First-principles data

monoclinic InAlAsSb (#6); r²SCAN; unit cell volume 230.4 Å³; number of atoms in the cell 8
orthorhombic Ag6BiO8(CO3) (#44); r2SCAN+rVV10; unit cell volume 492.1 Å³; number of formula units Z 2
zinc-blende CdTe (F-43m); PBE; unit cell volume (Z = 4) 287.3 Å³
orthorhombic GdTe3 (#63); r2SCAN+rVV10; unit cell volume 484.5 Å³; number of atoms in the cell 16; volume per atom 30.28 Å³
T1-Mo5Si3; BLYP; unit cell volume (32 atoms) 480.3 Å³
trigonal Ti2PtAl3 (#156); r²SCAN; unit cell volume 97.04 Å³; number of formula units Z 1
tetragonal ZrTi2InB (#123); HISS; unit cell volume (Z = 1) 85.74 Å³
HgSO4 (I41/amd); r2SCAN+rVV10; unit cell volume 307.9 Å³; number of formula units Z 4